Computed values

CsH (Cmcm) / DD-RSH-CAM with spin-orbit coupling / calculated difference between the lowest direct and fundamental band gaps (E_dir − Eg) in DD-RSH-CAM: 0.10 eV